DFT results

Task: estimate the r2SCAN+rVV10 result for RbNaB₂Br₈ [#148].
Answer: unit cell volume (hexagonal axes) 1010 Å³ and number of formula units Z 3

Q: What does DFT-r2SCAN give for Li₂PtH₃ [#71]?
A: The unit-cell volume (Z = 2) is 110.3 Å³ and the volume per atom is 9.190 Å³.

Q: What does DFT-PBE give for Cu₃Te₂ [#99]?
A: The unit-cell volume is 100.1 Å³, the number of formula units Z is 1 and the volume per atom is 20.02 Å³.

Q: What does DFT-PBEsol give for Pd₃CuAg₂O₆ [#10]?
A: The volume of the unit cell (Z = 1) is 152.6 Å³ and the volume per atom is 12.72 Å³.

Task: estimate the r2SCAN+rVV10 result for ordered CsIn₀.₅Ga₀.₅F₃ [#225].
Answer: conventional cell volume 739.2 Å³, number of atoms in the cell 40 and volume per atom 18.48 Å³

Task: estimate the r2SCAN+rVV10 result for BaTa₂Se₄ [#25].
Answer: cell volume V 345.9 Å³ and number of atoms in the cell 14

Task: estimate the DFT-HSE06 result for Al₈As₇P [#216].
Answer: cell volume V 1446 Å³ and number of formula units Z 4

Q: What does rev-vdW-DF2 give for La₃CuS₅ [#185]?
A: The volume of the unit cell is 407.2 Å³ and the number of atoms in the cell is 18.

Q: What does DFT-PBE give for AgPO3 [I-4m2]?
A: The unit-cell volume (40 atoms) is 1151 Å³.

Q: What does BEEF-vdW give for HfTiPtS₆ [#156]?
A: The conventional cell volume (9 atoms) is 200.9 Å³.

Task: estimate the PET-OMat-S (machine-learned potential) result for NbWCo₄ [#187].
Answer: volume of the unit cell 148.3 Å³, number of atoms in the cell 12 and volume per atom 12.36 Å³

Task: estimate the r2SCAN+D3(BJ)-ATM result for VOF [#92].
Answer: unit cell volume 130.1 Å³ and number of formula units Z 4

Q: What does DFT-r2SCAN give for Sc₃Pd₂₀Ge₆ [#225]?
A: The cell volume is 1848 Å³ and the number of formula units Z is 4.

Task: estimate the DFT-PBEsol result for ScHfN [#156].
Answer: unit cell volume (3 atoms) 46.18 Å³

Q: What does PET-MAD-S 1.6 (machine-learned potential) give for Ni₂NCl [#115]?
A: The cell volume is 50.84 Å³ and the number of atoms in the cell is 4.

Task: estimate the HSE06+D3 result for Sn₂TeI₂ [#166].
Answer: conventional cell volume (hexagonal axes, Z = 3) 531.8 Å³

Task: estimate the rVV10 result for ordered Ti₂Al₀.₅Ga₀.₅C [#187].
Answer: volume of the conventional unit cell 112.1 Å³ and number of atoms in the cell 8

Q: What does DFT-r2SCAN give for Ni₂Pt₃Cu₄ [#12]?
A: The unit cell volume is 229.0 Å³ and the number of atoms in the cell is 18.

Task: estimate the DFT-HSE06 result for BaIn₂Se₄ [#70].
Answer: cell volume V 7197 Å³, number of atoms in the cell 224 and volume per atom 32.13 Å³

Task: estimate the DFT-r2SCAN result for UW3N8 [Pm-3m].
Answer: unit-cell volume (Z = 1) 124.1 Å³

Q: What does PET-MAD-S 1.6 (machine-learned potential) give for In₂Al₄P₃Sb₃ [#156]?
A: The unit cell volume (12 atoms) is 317.2 Å³.

Task: estimate the DFT-PBE result for ordered Cd₀.₂Hg₀.₈S₀.₈Te₀.₂ [#160].
Answer: unit-cell volume (hexagonal axes, 30 atoms) 859.7 Å³

Task: estimate the revTPSS result for CsCl-type MgRh [#221].
Answer: conventional cell volume (Z = 1) 29.49 Å³

Q: What does r2SCAN+rVV10 give for FrHfCl₁₄ [#1]?
A: The unit-cell volume is 481.9 Å³ and the number of atoms in the cell is 16.